Task: estimate the r2SCAN with spin–orbit coupling result for AlAuS2 in Pccm, #49.
Answer: valence-band spin splitting 0.00 meV, spin-splitting coefficient αVB 0.00 eV Å, conduction band spin-splitting energy 0.00 meV and spin-splitting coefficient αCB 0.00 eV Å

Task: estimate the r²SCAN result for Bi16CrTi15O56 in P-1.
Answer: volume per atom 12.8 Å^3/atom